First-principles data

formula	space group	functional	result
C32H24Cl2Cu2N4O6	P-1	r2SCAN+rVV10	H–O nearest-neighbor distance 0.99 angstrom; H–C nearest-neighbor distance 1.08 angstrom; C–O nearest-neighbor distance 1.25 angstrom; N–C nearest-neighbor distance 1.32 angstrom; shortest C–C distance 1.36 angstrom; Cu–O nearest-neighbor distance 1.94 angstrom
Ge1 La7 N5	Cmcm, No. 63	r²SCAN	La–N nearest-neighbor distance 2.41 angstrom; La–Ge nearest-neighbor distance 3.01 angstrom
Ga2 La1 Y1	P4/mmm, No. 123	r²SCAN	Y–Ga nearest-neighbor distance 3.08 angstrom; La–Ga nearest-neighbor distance 3.28 angstrom
Hf3 Na2 O8 Pb1	R3m, No. 160	r²SCAN	Hf–O nearest-neighbor distance 2.05 angstrom; Pb–O nearest-neighbor distance 2.27 angstrom; Na–O nearest-neighbor distance 2.29 angstrom
Cs3Rb2Cl3F2	I4/mmm	r2SCAN+rVV10	Rb–F nearest-neighbor distance 2.65 angstrom; Cs–F nearest-neighbor distance 2.74 angstrom; Cs–Cl nearest-neighbor distance 3.37 angstrom
CsLa2CuSeS3	Cmcm	r2SCAN+rVV10	Cu–S nearest-neighbor distance 2.34 angstrom; Cu–Se nearest-neighbor distance 2.51 angstrom; La–S nearest-neighbor distance 2.86 angstrom; Cs–Se nearest-neighbor distance 3.47 angstrom
In2Sn2Bi	P-3m1	r2SCAN+rVV10	In–Sn nearest-neighbor distance 3.32 angstrom; shortest Bi–Bi distance 3.40 angstrom
At1 Fr1 O8 S2	C2/m, No. 12	r²SCAN	S–O nearest-neighbor distance 1.44 angstrom; At–O nearest-neighbor distance 2.21 angstrom; Fr–O nearest-neighbor distance 3.32 angstrom
Ca2 O3 Sc1	Immm, No. 71	r²SCAN	Sc–O nearest-neighbor distance 2.22 angstrom; Ca–O nearest-neighbor distance 2.33 angstrom
Ca1 Ga2 La2	P4/mbm, No. 127	r²SCAN	shortest Ga–Ga distance 2.66 angstrom; Ca–Ga nearest-neighbor distance 3.27 angstrom; La–Ga nearest-neighbor distance 3.28 angstrom
Br1 Po1	C2/m, No. 12	r2SCAN+rVV10	Po–Br nearest-neighbor distance 2.69 angstrom
Ge1 Hf1 Ta1	I4/mmm, No. 139	r²SCAN	shortest Ta–Ta distance 2.73 angstrom; Hf–Ge nearest-neighbor distance 2.77 angstrom
Fe1 Ni1 Ru1 Ta1	Pmmm, No. 47	r²SCAN	Fe–Ni nearest-neighbor distance 2.62 angstrom; Ta–Ru nearest-neighbor distance 2.62 angstrom
Ba3 Cd1 O9 Te2	P-3m1, No. 164	r²SCAN	Te–O nearest-neighbor distance 1.95 angstrom; Cd–O nearest-neighbor distance 2.26 angstrom; Ba–O nearest-neighbor distance 2.99 angstrom
Ge1 Li2 O6 W1	R3, No. 146	r²SCAN	Ge–O nearest-neighbor distance 1.82 angstrom; W–O nearest-neighbor distance 1.85 angstrom; Li–O nearest-neighbor distance 2.07 angstrom
Au1 Y2 Zn16	R3m, No. 160	r²SCAN	shortest Zn–Zn distance 2.52 angstrom; Au–Zn nearest-neighbor distance 2.67 angstrom; Y–Zn nearest-neighbor distance 3.05 angstrom; Y–Au nearest-neighbor distance 3.07 angstrom